DFT results

* monoclinic La6As2P3Se (#12): r2SCAN+rVV10 plasma frequency ωp 2.82 eV, RMS Fermi velocity 6.45 ×10⁵ m/s, ρλ 40.5 ×10⁻¹⁶ Ω m², ħω_p,min 2.66 eV, largest principal value of ωp 2.93 eV, resistivity × MFP along the best axis 37.0 ×10⁻¹⁶ Ω m²
* YNi3Ga2 (P6/mmm): r2SCAN plasma frequency ωp 5.28 eV, RMS Fermi velocity 5.65 ×10⁵ m/s, ρλ 10.8 ×10⁻¹⁶ Ω m², ħω_p,min 3.62 eV, largest principal value of ωp 7.57 eV, resistivity × MFP along the best axis 6.00 ×10⁻¹⁶ Ω m²
* Hf2V3Ni (R-3m): r2SCAN plasma frequency ωp 3.24 eV, RMS Fermi velocity 2.60 ×10⁵ m/s, ρλ 13.2 ×10⁻¹⁶ Ω m², ħω_p,min 2.71 eV, largest principal value of ωp 3.47 eV, resistivity × MFP along the best axis 11.7 ×10⁻¹⁶ Ω m²
* monoclinic Ag2IrY8 (#12): r2SCAN plasma frequency ωp 1.78 eV, RMS Fermi velocity 2.25 ×10⁵ m/s, ρλ 37.1 ×10⁻¹⁶ Ω m², ħω_p,min 1.66 eV, largest principal value of ωp 1.92 eV, resistivity × MFP along the best axis 32.9 ×10⁻¹⁶ Ω m²
* La2Zn (P4/mmm): r2SCAN plasma frequency ωp 3.21 eV, RMS Fermi velocity 3.70 ×10⁵ m/s, ρλ 19.6 ×10⁻¹⁶ Ω m², ħω_p,min 1.19 eV, largest principal value of ωp 3.84 eV, resistivity × MFP along the best axis 14.0 ×10⁻¹⁶ Ω m²
* hexagonal InHf4AsN2 (#187): r2SCAN plasma frequency ωp 3.35 eV, RMS Fermi velocity 4.52 ×10⁵ m/s, ρλ 21.3 ×10⁻¹⁶ Ω m², ħω_p,min 2.80 eV, largest principal value of ωp 3.59 eV, resistivity × MFP along the best axis 19.3 ×10⁻¹⁶ Ω m²
* monoclinic Zn5Rh2La4 (#10): r2SCAN plasma frequency ωp 3.29 eV, RMS Fermi velocity 3.65 ×10⁵ m/s, ρλ 17.9 ×10⁻¹⁶ Ω m², ħω_p,min 2.56 eV, largest principal value of ωp 3.90 eV, resistivity × MFP along the best axis 13.4 ×10⁻¹⁶ Ω m²
* orthorhombic MoThB4 (#65): r2SCAN plasma frequency ωp 2.81 eV, RMS Fermi velocity 3.25 ×10⁵ m/s, ρλ 22.6 ×10⁻¹⁶ Ω m², ħω_p,min 2.17 eV, largest principal value of ωp 3.29 eV, resistivity × MFP along the best axis 16.6 ×10⁻¹⁶ Ω m²
* orthorhombic In2Mg3La (#71): r2SCAN plasma frequency ωp 2.17 eV, RMS Fermi velocity 4.62 ×10⁵ m/s, ρλ 51.3 ×10⁻¹⁶ Ω m², ħω_p,min 2.01 eV, largest principal value of ωp 2.30 eV, resistivity × MFP along the best axis 47.8 ×10⁻¹⁶ Ω m²
* tetragonal InCaAs (#129): r2SCAN+rVV10 plasma frequency ωp 3.58 eV, RMS Fermi velocity 6.88 ×10⁵ m/s, ρλ 28.1 ×10⁻¹⁶ Ω m², ħω_p,min 2.40 eV, largest principal value of ωp 4.04 eV, resistivity × MFP along the best axis 22.7 ×10⁻¹⁶ Ω m²
* orthorhombic Fe2Sc7Se2 (#44): r2SCAN plasma frequency ωp 0.64 eV, RMS Fermi velocity 0.98 ×10⁵ m/s, ρλ 136 ×10⁻¹⁶ Ω m², ħω_p,min 0.40 eV, largest principal value of ωp 0.78 eV, resistivity × MFP along the best axis 102 ×10⁻¹⁶ Ω m²
* orthorhombic Al2ZnCuLa (#44): r2SCAN plasma frequency ωp 4.87 eV, RMS Fermi velocity 6.36 ×10⁵ m/s, ρλ 13.7 ×10⁻¹⁶ Ω m², ħω_p,min 4.70 eV, largest principal value of ωp 4.96 eV, resistivity × MFP along the best axis 12.7 ×10⁻¹⁶ Ω m²
* hexagonal PdY6Te2 (#189): r2SCAN+rVV10 plasma frequency ωp 1.99 eV, RMS Fermi velocity 2.26 ×10⁵ m/s, ρλ 31.3 ×10⁻¹⁶ Ω m², ħω_p,min 1.21 eV, largest principal value of ωp 2.99 eV, resistivity × MFP along the best axis 14.9 ×10⁻¹⁶ Ω m²
* rhombohedral Sn2HgAs2 (#166): r2SCAN+rVV10 plasma frequency ωp 5.33 eV, RMS Fermi velocity 9.87 ×10⁵ m/s, ρλ 17.9 ×10⁻¹⁶ Ω m², ħω_p,min 4.32 eV, largest principal value of ωp 5.77 eV, resistivity × MFP along the best axis 15.7 ×10⁻¹⁶ Ω m²
* trigonal Al2Pd2MgLi (#164): r2SCAN plasma frequency ωp 5.96 eV, RMS Fermi velocity 9.13 ×10⁵ m/s, ρλ 13.1 ×10⁻¹⁶ Ω m², ħω_p,min 5.72 eV, largest principal value of ωp 6.08 eV, resistivity × MFP along the best axis 12.8 ×10⁻¹⁶ Ω m²
* hexagonal MnLaGe3 (#194): r2SCAN plasma frequency ωp 3.68 eV, RMS Fermi velocity 5.07 ×10⁵ m/s, ρλ 20.3 ×10⁻¹⁶ Ω m², ħω_p,min 3.10 eV, largest principal value of ωp 4.61 eV, resistivity × MFP along the best axis 13.4 ×10⁻¹⁶ Ω m²
* monoclinic Ga5Pt2La4 (#10): r2SCAN plasma frequency ωp 3.58 eV, RMS Fermi velocity 4.22 ×10⁵ m/s, ρλ 17.1 ×10⁻¹⁶ Ω m², ħω_p,min 2.49 eV, largest principal value of ωp 4.67 eV, resistivity × MFP along the best axis 10.6 ×10⁻¹⁶ Ω m²
* orthorhombic Co5Mn6Ge (#65): r2SCAN plasma frequency ωp 3.12 eV, RMS Fermi velocity 2.87 ×10⁵ m/s, ρλ 17.5 ×10⁻¹⁶ Ω m², ħω_p,min 3.03 eV, largest principal value of ωp 3.18 eV, resistivity × MFP along the best axis 16.1 ×10⁻¹⁶ Ω m²
* rhombohedral Zn2SrLi2Ge2 (#166): r2SCAN plasma frequency ωp 2.71 eV, RMS Fermi velocity 5.19 ×10⁵ m/s, ρλ 36.8 ×10⁻¹⁶ Ω m², ħω_p,min 2.04 eV, largest principal value of ωp 2.98 eV, resistivity × MFP along the best axis 31.4 ×10⁻¹⁶ Ω m²
* tetragonal GaZnLa6 (#139): r2SCAN plasma frequency ωp 2.85 eV, RMS Fermi velocity 3.81 ×10⁵ m/s, ρλ 24.9 ×10⁻¹⁶ Ω m², ħω_p,min 1.43 eV, largest principal value of ωp 3.33 eV, resistivity × MFP along the best axis 18.6 ×10⁻¹⁶ Ω m²
* orthorhombic InAg3Ca4 (#25): r2SCAN plasma frequency ωp 3.63 eV, RMS Fermi velocity 4.56 ×10⁵ m/s, ρλ 19.0 ×10⁻¹⁶ Ω m², ħω_p,min 2.96 eV, largest principal value of ωp 4.15 eV, resistivity × MFP along the best axis 14.7 ×10⁻¹⁶ Ω m²
* Y2Pd5Cu5 (Pmmm): r2SCAN plasma frequency ωp 4.56 eV, RMS Fermi velocity 6.90 ×10⁵ m/s, ρλ 16.8 ×10⁻¹⁶ Ω m², ħω_p,min 4.18 eV, largest principal value of ωp 4.78 eV, resistivity × MFP along the best axis 15.7 ×10⁻¹⁶ Ω m²
* tetragonal Cu5Mg3 (#123): r2SCAN plasma frequency ωp 7.88 eV, RMS Fermi velocity 10.7 ×10⁵ m/s, ρλ 8.79 ×10⁻¹⁶ Ω m², ħω_p,min 7.85 eV, largest principal value of ωp 7.90 eV, resistivity × MFP along the best axis 8.48 ×10⁻¹⁶ Ω m²
* monoclinic Al3NiSc (#11): r2SCAN plasma frequency ωp 4.48 eV, RMS Fermi velocity 5.53 ×10⁵ m/s, ρλ 14.3 ×10⁻¹⁶ Ω m², ħω_p,min 3.05 eV, largest principal value of ωp 5.85 eV, resistivity × MFP along the best axis 8.52 ×10⁻¹⁶ Ω m²
* orthorhombic SnSr2Ge2 (#65): r2SCAN plasma frequency ωp 4.01 eV, RMS Fermi velocity 7.74 ×10⁵ m/s, ρλ 25.1 ×10⁻¹⁶ Ω m², ħω_p,min 3.50 eV, largest principal value of ωp 4.52 eV, resistivity × MFP along the best axis 20.4 ×10⁻¹⁶ Ω m²
* hexagonal Bi5ZrY3 (#193): r2SCAN+rVV10 plasma frequency ωp 3.13 eV, RMS Fermi velocity 5.15 ×10⁵ m/s, ρλ 31.1 ×10⁻¹⁶ Ω m², ħω_p,min 1.91 eV, largest principal value of ωp 4.70 eV, resistivity × MFP along the best axis 16.8 ×10⁻¹⁶ Ω m²
* MgHf2Pd9 (P4/mmm): r2SCAN plasma frequency ωp 3.74 eV, RMS Fermi velocity 4.37 ×10⁵ m/s, ρλ 18.3 ×10⁻¹⁶ Ω m², ħω_p,min 2.41 eV, largest principal value of ωp 4.25 eV, resistivity × MFP along the best axis 15.0 ×10⁻¹⁶ Ω m²
* tetragonal ZnZr2 (#140): r2SCAN plasma frequency ωp 2.81 eV, RMS Fermi velocity 2.86 ×10⁵ m/s, ρλ 19.9 ×10⁻¹⁶ Ω m², ħω_p,min 2.64 eV, largest principal value of ωp 3.11 eV, resistivity × MFP along the best axis 19.5 ×10⁻¹⁶ Ω m²
* HfPdPt (P-3m1): r2SCAN plasma frequency ωp 5.45 eV, RMS Fermi velocity 6.26 ×10⁵ m/s, ρλ 11.0 ×10⁻¹⁶ Ω m², ħω_p,min 5.41 eV, largest principal value of ωp 5.53 eV, resistivity × MFP along the best axis 11.0 ×10⁻¹⁶ Ω m²
* orthorhombic Cu4La3Ge4 (#71): r2SCAN plasma frequency ωp 2.76 eV, RMS Fermi velocity 4.57 ×10⁵ m/s, ρλ 31.3 ×10⁻¹⁶ Ω m², ħω_p,min 2.37 eV, largest principal value of ωp 3.40 eV, resistivity × MFP along the best axis 21.3 ×10⁻¹⁶ Ω m²
* monoclinic InY4Si (#11): r2SCAN plasma frequency ωp 1.57 eV, RMS Fermi velocity 2.14 ×10⁵ m/s, ρλ 47.5 ×10⁻¹⁶ Ω m², ħω_p,min 1.24 eV, largest principal value of ωp 1.75 eV, resistivity × MFP along the best axis 40.0 ×10⁻¹⁶ Ω m²
* orthorhombic Ga4MnY (#51): r2SCAN plasma frequency ωp 2.97 eV, RMS Fermi velocity 4.15 ×10⁵ m/s, ρλ 24.9 ×10⁻¹⁶ Ω m², ħω_p,min 2.53 eV, largest principal value of ωp 3.36 eV, resistivity × MFP along the best axis 19.5 ×10⁻¹⁶ Ω m²